First-principles data

[r2SCAN] CsScH2P2O8 (space group P21/c), +3% uniaxial strain parallel to [100]: total energy per atom referenced to zero strain = 3.232 meV atom⁻¹, stress along the uniaxial loading direction (positive for tension) = 2.737 GPa
[AM05] RbNaMgO2 (space group C2/c), under biaxial strain of +1.5% in the (001) plane: total energy per atom referenced to zero strain = 1.959 meV atom⁻¹, average in-plane stress (tensile positive) = 1.266 GPa
[GFN1-xTB (tight binding)] Pd7Ge (space group Fm-3m), under biaxial strain of -1.2% in the (001) plane: total energy per atom referenced to zero strain = 0.182 meV atom⁻¹, average in-plane stress (tensile positive) = -0.557 GPa
[MS1] magnesium boron nitride (Mg3BN3) (space group P4/mmm), +0.5% uniaxial strain parallel to [001]: total energy per atom referenced to zero strain = 0.162 meV atom⁻¹, stress along the uniaxial loading direction (positive for tension) = 1.322 GPa
[TPSS] Ga2Se2Te (space group I41md), under biaxial strain of -1.5% in the (110) plane: total energy per atom referenced to zero strain = 1.796 meV atom⁻¹, average in-plane stress (tensile positive) = -0.569 GPa
[BKS (force field)] moganite (silica), under biaxial strain of +1.5% in the (100) plane (remark: doubtful): total energy per atom referenced to zero strain = 2.357 meV atom⁻¹, average in-plane stress (tensile positive) = 2.054 GPa
[CHGNet 0.3.0 (machine-learned potential)] IrWO4 (space group I41md), +0.8% uniaxial strain parallel to [100]: total energy per atom referenced to zero strain = 0.673 meV atom⁻¹, stress along the uniaxial loading direction (positive for tension) = 1.936 GPa
[PET-MAD-S 1.6 (machine-learned potential)] Cu4Ag2PdIn3Sn2 (space group Pm), +3% uniaxial strain parallel to [001]: total energy per atom referenced to zero strain = 3.312 meV atom⁻¹, stress along the uniaxial loading direction (positive for tension) = 1.886 GPa
[r2SCAN] monoclinic zirconium dioxide (space group P21/c), strained +1.5% in shear between [010] and [100]: total energy per atom referenced to zero strain = 1.112 meV atom⁻¹, shear stress component = 1.959 GPa
[PET-OMAD-S (machine-learned potential)] Y7Ir2Te2 (space group Imm2), under biaxial strain of +1.5% in the (010) plane: total energy per atom referenced to zero strain = 3.575 meV atom⁻¹, average in-plane stress (tensile positive) = 1.427 GPa
[PBEsol] AuBiS2 (space group R-3m), (0001) biaxial strain, ε∥ = +1.5%, ε⊥ = 0: total energy per atom referenced to zero strain = 3.321 meV atom⁻¹, average in-plane stress (tensile positive) = 1.226 GPa
[PBEsol] c-Zr3N4 (space group I-43d), -1% biaxial strain in the (001) plane: total energy per atom referenced to zero strain = 3.392 meV atom⁻¹, average in-plane stress (tensile positive) = -5.181 GPa
[r2SCAN] Li14P2N6O3 (space group P-3), under biaxial strain of -1.2% in the (0001) plane: total energy per atom referenced to zero strain = 2.138 meV atom⁻¹, average in-plane stress (tensile positive) = -2.669 GPa
[r2SCAN] WNi5Al4 (space group P4/mmm), under biaxial strain of -3% in the (001) plane (remark: doubtful): total energy per atom referenced to zero strain = 13.55 meV atom⁻¹
[vdW-DF2] CdHgSeTe (space group Pmm2), +3% biaxial strain in the (010) plane: total energy per atom referenced to zero strain = 10.99 meV atom⁻¹, average in-plane stress (tensile positive) = 1.550 GPa
[LDA] CdPbF6 (space group R-3), under biaxial strain of +3% in the (0001) plane: total energy per atom referenced to zero strain = 2.551 meV atom⁻¹, average in-plane stress (tensile positive) = 0.874 GPa
[rev-vdW-DF2] h-boron nitride, +2.4% uniaxial strain parallel to [1-100]: total energy per atom referenced to zero strain = 12.91 meV atom⁻¹, stress along the uniaxial loading direction (positive for tension) = 19.24 GPa
[PET-MAD-S 1.6 (machine-learned potential)] AuLiCuPSe4 (space group I-4), +1.5% strain along [001], no Poisson relaxation: total energy per atom referenced to zero strain = 0.973 meV atom⁻¹, stress along the uniaxial loading direction (positive for tension) = 0.914 GPa
[PET-OMAD-S (machine-learned potential)] Ta2Co (space group I4/mcm), -1.5% uniaxial strain parallel to [110]: total energy per atom referenced to zero strain = 1.517 meV atom⁻¹, stress along the uniaxial loading direction (positive for tension) = -2.158 GPa
[PET-OMAD-S (machine-learned potential)] sinoite (disilicon dinitride oxide), under biaxial strain of -1.5% in the (010) plane: total energy per atom referenced to zero strain = 5.241 meV atom⁻¹, average in-plane stress (tensile positive) = -4.598 GPa
[r2SCAN+SOC] Pb4S2SeTe (space group P4mm), +4.5% uniaxial strain along [100]: total energy per atom referenced to zero strain = 8.913 meV atom⁻¹, stress along the uniaxial loading direction (positive for tension) = 2.101 GPa
[r2SCAN] Ga6AlN2As5 (space group Cm), -1.2% uniaxial strain parallel to [010]: total energy per atom referenced to zero strain = 1.201 meV atom⁻¹, stress along the uniaxial loading direction (positive for tension) = -1.712 GPa
[PBEsol] 2H-barium nickelate (space group P63/mmc), -1% uniaxial strain parallel to [0001]: total energy per atom referenced to zero strain = 0.989 meV atom⁻¹, stress along the uniaxial loading direction (positive for tension) = -2.468 GPa
[PET-MAD-S 1.6 (machine-learned potential)] Nb3B4 (space group Immm), (010) biaxial strain, ε∥ = +2.4%, ε⊥ = 0: total energy per atom referenced to zero strain = 21.12 meV atom⁻¹, average in-plane stress (tensile positive) = 13.19 GPa